NaMo3S3 [Imma]
functional: r²SCAN+rVV10
unit cell volume: 579.0 Å³
number of atoms in the cell: 28